Calculated properties

- ZnNiO2 (space group R-3m): Boltzmann equation in r²SCAN+U (remark: without scattering by spins) ratio of the best direction's lattice thermal conductivity to the worst's at 300 K by the Boltzmann equation in r2SCAN+U 1.00, lattice thermal conductivity in r2SCAN+U at 300 K in the worst direction 12.1 W/(m K), mean lattice thermal conductivity at 300 K by the Boltzmann equation in r2SCAN+U 12.11 W/(m K)
- Sm2NiPtO6 (space group P21/c): Boltzmann equation in r²SCAN+U (remark: without scattering by spins) ratio of the best direction's lattice thermal conductivity to the worst's at 300 K by the Boltzmann equation in r2SCAN+U 1.18, lattice thermal conductivity in its worst direction at 300 K by the Boltzmann equation in r2SCAN+U 5.41 W/(m K), mean lattice thermal conductivity at 300 K by the Boltzmann equation in r2SCAN+U 5.91 W/(m K), mean lattice thermal conductivity in r2SCAN+U at 300 K in grains of 50 nm 3.1 W/(m K)